{"formula": "La-Ni compound La7Ni3", "sg": "P63mc", "xc": "r2SCAN", "mean Bader atomic volume of lanthanum [Å^3]": 29.7, "mean Bader atomic volume of nickel [Å^3]": 25.5}
{"formula": "Sn2SbTe", "sg": "I41/amd", "xc": "r²SCAN+rVV10", "mean Bader atomic volume of tin [Å^3]": 25.5, "mean Bader atomic volume of antimony [Å^3]": 32.7, "mean Bader atomic volume of tellurium [Å^3]": 35.4}